[DFT (r2SCAN)] Dy₃NiGaS₇ (space group No. 173): electrons per atom (filled shells, S 3p) = 4.7, band centre from the valence band top (filled shells, S 3p) = -2.49 eV